HSEsol gives Rb2AuAs (space group Cmcm) a unit-cell volume of 512.3 Å³ and a number of formula units Z of 4. DFT (PBEsol) predicts that CuNa4NCl2 (space group #71) has a cell volume V of 345.4 Å³ and a number of atoms in the cell of 16. DFT (PBEsol) predicts that Pd2CeSi2 (space group #139) has a conventional cell volume of 170.6 Å³ and a number of atoms in the cell of 10. DFT-LDA predicts that antimony trioxide (Sb2O3) (space group #43) has a unit cell volume (Z = 8) of 864.5 Å³ and a volume per atom of 21.61 Å³. HSE06 hybrid DFT predicts that Al3Cu3NbTa (space group #99) has a cell volume of 118.3 Å³ and a number of atoms in the cell of 8. PBE+D3(BJ) gives 1T-SnSSe a unit cell volume of 72.12 Å³ and a number of formula units Z of 1. r2SCAN meta-GGA gives HgZn2STe2 (space group #44) a unit cell volume of 330.2 Å³ and a number of atoms in the cell of 12. r²SCAN0 predicts that Au3Hf (space group #59) has a unit-cell volume (Z = 2) of 142.2 Å³. r2SCAN meta-GGA predicts that cadmium sulfide (CdS) (space group #152) has a volume of the unit cell (6 atoms) of 135.6 Å³. r2SCAN meta-GGA gives B7P3As2Sb2 (space group #160) a conventional cell volume (hexagonal axes) of 590.5 Å³ and a number of atoms in the cell of 42. DFT-LDA predicts that ScLuSe2BrCl (space group #25) has a conventional cell volume (Z = 1) of 153.1 Å³. rev-vdW-DF2 gives CaZr2O2N2 (space group Cmc21) a unit-cell volume of 357.8 Å³ and a number of formula units Z of 4. OFR2 predicts that BeZn3Te4 (space group P-43m) has a unit cell volume (Z = 1) of 211.2 Å³. PET-OMat-S (machine-learned potential) predicts that Pd (space group Fd-3m) has a cell volume V of 388.3 Å³ and a number of atoms in the cell of 24. DFT (PBEsol) gives Ga2PAs (space group Ima2) a volume of the conventional unit cell of 682.6 Å³, a number of formula units Z of 8 and a volume per atom of 21.33 Å³. DFT-LDA gives calcium cyanamide (CaCN2) (space group #166) a unit cell volume (hexagonal axes) of 164.1 Å³ and a number of atoms in the cell of 12. HSE06 hybrid DFT gives Al4Ag3CuPt2Rh2Ti4 (space group #121) a unit-cell volume of 481.4 Å³, a number of atoms in the cell of 32 and a volume per atom of 15.04 Å³. r²SCAN+rVV10 predicts that AcInCs2Br6 (space group #14) has a unit cell volume of 834.8 Å³, a number of atoms in the cell of 20 and a volume per atom of 41.74 Å³. PET-MAD-S 1.6 (machine-learned potential) gives ordered Ga0.5Al0.5Sb (space group #8) a unit-cell volume (24 atoms) of 701.4 Å³ and a volume per atom of 29.23 Å³. PW91 predicts that CsNbF6 (space group R-3) has a unit-cell volume (hexagonal axes, 24 atoms) of 462.8 Å³. r2SCAN meta-GGA gives Ti17Y6O43 (space group #216) a cell volume of 3313 Å³ and a number of formula units Z of 4. r2SCAN meta-GGA gives Rh2LaB2 (space group #70) a cell volume V (40 atoms) of 604.0 Å³ and a volume per atom of 15.10 Å³. MACE-MPA-0 (machine-learned potential) predicts that AlIn3Cd2O8 (space group #166) has a unit cell volume (hexagonal axes) of 566.5 Å³ and a number of atoms in the cell of 42. MACE-MPA-0+D3(BJ) (machine-learned potential) predicts that Ti2ZrGeO8 (space group #8) has a cell volume (Z = 2) of 291.4 Å³.